Simulation summary

Crystal & Space group & Functional & Result \\
\hline
Sr$_{2}$ZnBi$_{5}$ & I4mm & r2SCAN+rVV10 & L* value 86; CIELAB a* 2; CIELAB b* (+ yellow, − blue) 5; chroma C* 6 \\
LaIrIn$_{2}$ & Cmcm & r2SCAN meta-GGA & pressure dependence ∂ν$_{i}$/∂P of the highest-frequency vibration 3.2 cm-1/GPa; Grüneisen parameter γ$_{i}$ of the highest-wavenumber mode 1.90; lowest mode Grüneisen constant from 50 cm-1 upwards 1.3; K$_{0}$ 89 GPa \\
rock-salt ScS & - & r2SCAN meta-GGA & bulk modulus 107 GPa \\
MgScHf2N & P4/mmm & GGA-PBEsol & lowest q = 0 optical phonon frequency ν$_{opt}$ (minus sign if imaginary) 131.6 cm^-1; e-ph resistivity at 300 K (I ∥ ab) 24.65 μΩ cm; phonon-limited resistivity along the c axis at 300 K 18.79 μΩ cm; e-ph coupling constant 0.301; electron mean free path at 300 K 7.112 nm \\